Calculated properties

compound, symmetry, system, method, result
monoclinic BaAg2NiF6, "P21/c, monoclinic", -, r2SCAN+U shifted to the HSE06 gap, refractive index at 589 nm (at 17° from c) 1.64; refractive index at 589 nm (at 16° from a) 1.65; refractive index at 589 nm (along b) 1.65
huntite-type TmAl3(BO3)4, -, T/K = 600, DFT-r2SCAN, lattice thermal conductivity (a) 5.0 W/(m K); lattice thermal conductivity (b) 5.0 W/(m K); lattice thermal conductivity (c) 4.8 W/(m K)
orthorhombic ordered InP0.6Sb0.4, "Imm2, orthorhombic", "+4.5% (001) biaxial strain, out-of-plane dimension fixed", PET-MAD-S 1.6 (machine-learned potential), "energy relative to the unstrained cell 39.90 meV/atom; mean in-plane stress, positive in tension 4.466 GPa"
YbFe(PO4)2, C2/m, -, r2SCAN+U, magnetic moment 0.00 μB/atom
orthorhombic V5CrRu6, "Cmmm, orthorhombic", -, DFT-r2SCAN, volume 13.4 Å³/atom
orthorhombic Y7Te2, "Pnma, orthorhombic", -, r2SCAN+rVV10, states at the Fermi level per eV per atom of its element (Y 4d) 0.62; states at the Fermi level per eV per atom of its element (Te 5s) 0.007; states at the Fermi level per eV per atom of its element (Te 5p) 0.054
orthorhombic KLa4Te5, "Immm, orthorhombic", -, r2SCAN+rVV10, states at the Fermi level per eV per atom of its element (La 5d) 0.81; states at the Fermi level per eV per atom of its element (La 4f) 0.18; states at the Fermi level per eV per atom of its element (Te 5s) 0.002; states at the Fermi level per eV per atom of its element (Te 5p) 0.053
triclinic C5H7ON3S·3H2O, "P-1, triclinic", -, DFT-HSE06, calculated band gap 4.20 eV